Calculated properties

Compound  Symmetry  System  Method  Remark  Result
Sr2PdZn3Ga4  #115  -  DFT (r2SCAN)  -  electron occupation of the 4d subshell per palladium atom 9.4; barycentre of the filled part of the Pd 4d band referenced to the Fermi energy -3.21 eV; electron occupation of the 3d subshell per zinc atom 9.9; barycentre of the filled part of the Zn 3d band referenced to the Fermi energy -7.51 eV; electron occupation of the 4s subshell per gallium atom 1.5; barycentre of the filled part of the Ga 4s band referenced to the Fermi energy -6.22 eV
LaNb2O6  Pnma  (201) surface  DFT (r2SCAN)  -  work function φ 2.79 eV
Fm-3m SnTe(100) on I4/mmm CaO2(001)  -  -  r2SCAN+rVV10  -  work of separation 0.525 J/m^2; shortest interfacial contact distance 1.92 Å; interface dipole potential -1.18 eV
Cs2NaMnF6  #139  -  r2SCAN+U shifted to the HSE06 gap  -  refractive index extrapolated to infinite wavelength 1.53; high-frequency dielectric constant ε_∞ 2.34; n at 589 nm 1.54; birefringence Δn at long wavelengths 0.048; birefringence at a wavelength of 589 nm 0.051; reciprocal dispersive power 63
SrCu2GeS4  #154  -  DFT (r2SCAN)  -  high-frequency dielectric constant ε_∞ 6.95; ε_ion 3.98; index of refraction 2.64; linear birefringence 0.007; reflectance R (hν < E_g) 0.203; electronic polarizability α_e 26.3 Å³ per formula unit
C15H18F2O4  #4  -  r2SCAN + spin-orbit coupling  -  spin splitting of the valence band 0.00 meV; conduction-electron spin splitting 0.00 meV
InRe3N6  P6322  -  DFT (r2SCAN)  -  average volume per atom 11.8 Å^3/atom
Hf4FeNiP2  #6  -  DFT (r2SCAN)  -  N_5d(E_F) of Hf in states/(eV·Hf atom) 0.62; N_3d(E_F) of Fe in states/(eV·Fe atom) 0.76; N_3d(E_F) of Ni in states/(eV·Ni atom) 0.41; N_3p(E_F) of P in states/(eV·P atom) 0.081
Cu3W2O9  #62  -  r2SCAN+U  -  net magnetization 0.00 μ_B/atom
C8H6F3NO  #2  -  r2SCAN+rVV10  -  effective mass m_n* for electrons 20° away from [1−10] 1.4 m_e; effective mass m_n* for electrons 25° away from [110] 2.3 m_e; effective mass m_n* for electrons 11° away from [111] 8.5 m_e
NiRhIrPd  #99  -  hybrid DFT (HSE06)  -  calculated VBM–CBM gap 0.00 eV
CoPt5  #189  -  DFT (PBEsol)  -  net magnetization 0.67 μ_B/atom
Sr2CuP2O8  #12  Si_P, 1 of 4 replaced  PBEsol+DMFT  not the ground state  largest long-lived d-shell local moment in the paramagnetic state 0.456 μ_B; maximum equal-time d-shell moment 0.869 μ_B
SrFe2(PO4)2·2H2O  #12  -  r2SCAN+U  -  zz component of the P electric-field-gradient tensor in its principal axis system -1.18 ×10²¹ V/m²; asymmetry parameter of the electric field gradient at P 0.41
ScGeF7  #11  hole-type charge carriers  r2SCAN + spin-orbit coupling  The holes are so heavy that they may hop rather than move in bands, which the calculation assumes  peak τ-scaled power factor σS²/τ at 300 K 7.1 ×10¹⁰ W/(m K² s); peak τ-scaled power factor σS²/τ at 600 K 14 ×10¹⁰ W/(m K² s); peak τ-scaled power factor σS²/τ at 900 K 16 ×10¹⁰ W/(m K² s)
Ni2Al  #227  -  optB88-vdW  -  E_form -0.27 eV per atom
Sr2CrF8  #12  -  hybrid DFT (HSE06)  -  high-frequency dielectric constant ε_∞ 2.27; index of refraction 1.51; linear birefringence 0.067; reflectance R (hν < E_g) 0.041; electronic polarizability α_e 11.6 Å³ per formula unit
LaInGeS4  P21  -  r2SCAN and r2SCAN+rVV10  -  high-frequency dielectric constant ε_∞ 6.47; ε_ion 10.5; index of refraction 2.54; linear birefringence 0.193; reflectance R (hν < E_g) 0.190; electronic polarizability α_e 28.0 Å³ per formula unit
YPdGa2  #63  -  DFT (r2SCAN)  -  plasma frequency 4.4 eV; ⟨v_F²⟩^(1/2) 0.61 ×10⁶ m/s; spin-summed density of states at the Fermi energy 0.37 per eV per atom; electron–phonon coupling constant λ 0.37; transport electron-phonon coupling constant 0.39; λ_tr-weighted median phonon energy 13 meV
CaGa2Se4 (calcium selenogallate)  #70  substitutional vanadium on the Ga site, 32h site at (0.08, 0.3, 0.25)  hybrid DFT (HSE06)  -  (+/0) CTL above the VBM 0.40 eV; (+/0) CTL below the CBM 2.64 eV; (0/−) CTL above the VBM 1.96 eV; (0/−) CTL below the CBM 1.07 eV
V(110)/PtGe2(110), fit 3  -  -  r2SCAN+rVV10  -  work of separation 3.34 J/m^2; shortest interfacial contact distance 2.37 Å; Φ(film) − Φ(substrate) 0.596 eV
TlPbCdBr5  #14  -  r2SCAN+rVV10  -  E_form -0.98 eV per atom
junction between GaN and In0.0625Al0.0625Ga0.875N, strained to GaN (0001)  -  -  HSE06 + spin-orbit coupling  this method failed a lab check: barrier for holes  band offset VBM(first layer) − VBM(second layer) -0.053 eV
ZrTa2N  #129  V_N (q = 0)  DFT (r2SCAN)  -  total magnetic moment difference (cell with one vacancy minus perfect cell) 0.00 μ_B
Ga3AlN4  #38  +1.5% uniaxial strain parallel to [001]  DFT (PBEsol)  -  elastic strain energy 1.314 meV atom⁻¹; uniaxial stress (+ tensile, − compressive) 2.622 GPa
Bi2Ti4O11  C2/m  +2% biaxial strain in the (001) plane, other dimensions held  hybrid DFT (HSE06)  -  lowest zone-center optical phonon frequency (negative if imaginary) -87.71 cm⁻¹
SrFe2O4  P21/m  -  r2SCAN+U  -  c_v at 298 K 0.532 J/(g K)
Sc2Nb3Ge3  #38  -  r2SCAN+rVV10  -  average volume per atom 17.8 Å^3/atom
Ru2As3  #12  -  DFT (r2SCAN)  -  interband imaginary permittivity ε″ at 0.5 eV 17; interband imaginary permittivity ε″ at 0.75 eV 19; interband imaginary permittivity ε″ at 1 eV 17; interband imaginary permittivity ε″ at 1.25 eV 18; interband imaginary permittivity ε″ at 1.5 eV 21; interband imaginary permittivity ε″ at 2 eV 20
Sr2MgSb2  #36  -  r2SCAN + spin-orbit coupling  The undoped crystal's own electrons and holes change the coefficient by 10 μV/K or more up to 10¹⁸ per cm³ at 900 K, and the second set's often at heavier doping and lower temperature too. Those values hang on the gap, and on giving electrons and holes the same relaxation time. r2SCAN usually makes a gap too narrow. HSE06 gives these bands a gap of 1.17 eV  Seebeck coefficient S of the undoped material at 600 K -308 uV/K; Seebeck coefficient S of the undoped material at 900 K -236 uV/K
BaCaPt10  #47  -  DFT (r2SCAN)  -  E_form -0.57 eV per atom
La6CoIn  #12  -  DFT (r2SCAN)  -  electron occupation of the 5s subshell per indium atom 1.2; barycentre of the filled part of the In 5s band referenced to the Fermi energy -5.19 eV; electron occupation of the 5p subshell per indium atom 2.2; barycentre of the filled part of the In 5p band referenced to the Fermi energy -1.15 eV